BiCuPtS3 (space group P2_12_12_1, No. 19), Mg substituting for Cu (Mg_Cu), at the chemical potential limit most favorable to the defect | r²SCAN with HSE06 band edges (remark: further charges may be stable) | formation energy (charge +1, Fermi level at VBM) -0.16 eV | formation energy (charge 0, Fermi level at VBM) 1.11 eV
C7H12O2 (space group P2_1, No. 4) | r²SCAN+rVV10 | ⟨V_Bader⟩(C) 7.9 Å^3 | ⟨V_Bader⟩(H) 6.6 Å^3 | ⟨V_Bader⟩(O) 15.7 Å^3
AgAlSiSe4 (space group I-4), Si vacancy | r²SCAN+rVV10 with HSE06 band edges (remark: further charges may be stable) | no. of unpaired e⁻ (charge +2) 0.00 | no. of unpaired e⁻ (charge +1) 1 | no. of unpaired e⁻ (charge 0) 0.00 | no. of unpaired e⁻ (charge -1) 1 | no. of unpaired e⁻ (charge -2) 2 | no. of unpaired e⁻ (charge -3) 1
YIrGe2 (space group Immm, No. 71) | DFT (r2SCAN) | maximum phonon frequency 271 cm^-1 | centroid of the phonon DOS 155 cm^-1 | Debye temperature ΘD based on the mean phonon frequency ⟨ω⟩ 298 K | maximum phonon gap 6 cm^-1 | zero-point vibrational energy 28.9 meV per atom | cV(298 K) 0.222 kJ/(kg K)
(01-12) Pt3Ga2Si4 surface (space group P-3m1, No. 164) | DFT (r2SCAN) | specific surface energy 1.13 J m-2
Y4Ru2Pd (space group R-3m) | DFT (r2SCAN) | formation enthalpy -0.46 eV/atom
Nb3In (space group P4/mmm) | r²SCAN+SOC (remark: doubtful) | average Fermi velocity 3.211 10⁵ m/s
beta-bismuth tetratitanate, under biaxial strain of -1% in the (001) plane | hybrid DFT (HSE06) | a-axis lattice constant 14.57 Å | b-axis lattice constant 3.722 Å | lattice parameter c 10.16 Å | mass density 6.393 g/cc | average nearest-neighbour interatomic distance 1.929 Å | minimum first-shell coordination distance d_min of Bi 2.126 Å [experimental value: unstrained Bi2Ti4O11 (C2/c): density = 6.1 g/cm³ (single crystal, pycnometric)]
CsHPO3F (caesium hydrogen monofluorophosphate) (space group P-1, No. 2) | DFT (r2SCAN) | energy above hull (E_hull) 0.0 meV per atom | cohesive energy 4.55 eV/atom | mass density 3.38 g/cc
Ca2AgN (space group Cmcm, No. 63) | DFT (r2SCAN) | mass density 4.16 g/cc | formation energy ΔEcp relative to the most competing phases -4 meV per atom | cohesive energy 3.67 eV/atom | DOS at the Fermi level 0.12 per eV per atom
Rb3AcF7 (space group Cm) | hybrid DFT (HSE06) | computed minimum direct energy gap 0.26 eV
CdN3 (space group P2_1/c, No. 14) | PBEsol+D3(BJ) | computed energy gap 1.56 eV